{"formula": "Mg₂RhAu intermetallic", "sg": "P4/mmm, No. 123", "xc": "r²SCAN", "CIE 1976 lightness": 85, "colour parameter a*": 1, "b*": 14, "CIELAB chroma C*": 14}
{"formula": "LiCu₆Al intermetallic", "sg": "P6̄m2, No. 187", "xc": "r²SCAN", "CIE 1976 lightness": 89, "colour parameter a*": 1, "b*": 9, "CIELAB chroma C*": 9}
{"formula": "Nb3W2Mo", "sg": "Cmmm", "xc": "r²SCAN", "CIE 1976 lightness": 78, "colour parameter a*": 2, "b*": -1, "CIELAB chroma C*": 2}
{"formula": "Ca₄PtAu₂ intermetallic", "sg": "R3̄m, No. 166", "xc": "r²SCAN", "CIE 1976 lightness": 79, "colour parameter a*": 14, "b*": 18, "CIELAB chroma C*": 23}
{"formula": "Zr₂TiNi₂ intermetallic", "sg": "Immm, No. 71", "xc": "r²SCAN", "CIE 1976 lightness": 80, "colour parameter a*": 5, "b*": 5, "CIELAB chroma C*": 7}
{"formula": "Sr₂Pd₅Zn₅ intermetallic", "sg": "Pmmm, No. 47", "xc": "r²SCAN", "CIE 1976 lightness": 82, "colour parameter a*": 2, "b*": 8, "CIELAB chroma C*": 8}
{"formula": "Ca2Pd6As3", "sg": "P-62m", "xc": "r²SCAN", "CIE 1976 lightness": 78, "colour parameter a*": 0.00, "b*": -1, "CIELAB chroma C*": 1}
{"formula": "Mg6IrPd5", "sg": "Cmmm", "xc": "r²SCAN", "CIE 1976 lightness": 83, "colour parameter a*": -1, "b*": 5, "CIELAB chroma C*": 5}
{"formula": "TbMgNi intermetallic", "sg": "Cmcm, No. 63", "xc": "r²SCAN", "CIE 1976 lightness": 83, "colour parameter a*": 1, "b*": 2, "CIELAB chroma C*": 3}
{"formula": "Ca4RhAu", "sg": "C2/c", "xc": "r²SCAN", "CIE 1976 lightness": 80, "colour parameter a*": 0.00, "b*": 7, "CIELAB chroma C*": 7}
{"formula": "PtAg₄ intermetallic", "sg": "C2/m, No. 12", "xc": "r²SCAN", "CIE 1976 lightness": 83, "colour parameter a*": 1, "b*": 8, "CIELAB chroma C*": 8}
{"formula": "ScZnAlGe₂ (scandium zinc aluminum germanide)", "sg": "P3m1, No. 156", "xc": "r²SCAN", "CIE 1976 lightness": 74, "colour parameter a*": 4, "b*": -8, "CIELAB chroma C*": 8}
{"formula": "MnNi9Al2", "sg": "P4/mmm", "xc": "r²SCAN", "CIE 1976 lightness": 84, "colour parameter a*": -1, "b*": 4, "CIELAB chroma C*": 4}
{"formula": "SrMg₄Pd₂ intermetallic", "sg": "P4₂/mnm, No. 136", "xc": "r²SCAN", "CIE 1976 lightness": 87, "colour parameter a*": -2, "b*": 7, "CIELAB chroma C*": 8}
{"formula": "Sn3SeS3", "sg": "P21/m", "xc": "r2SCAN+rVV10", "CIE 1976 lightness": 67, "colour parameter a*": 0.00, "b*": -2, "CIELAB chroma C*": 2}
{"formula": "NpBeP (neptunium beryllium phosphide)", "sg": "P6₃/mmc, No. 194", "xc": "r²SCAN", "CIE 1976 lightness": 74, "colour parameter a*": 3, "b*": 12, "CIELAB chroma C*": 12}